| compound | symmetry | functional | elastic constant (C11) [GPa] | elastic constant (C12) [GPa] | elastic constant (C13) [GPa] | elastic constant (C33) [GPa] | elastic constant (C44) [GPa] | elastic constant (C14) [GPa] |
|---|---|---|---|---|---|---|---|---|
| Ta2MnAl3 | R-3m | DFT-r2SCAN | 323 | 77.1 | 80.8 | 327 | 129 | 1.2 |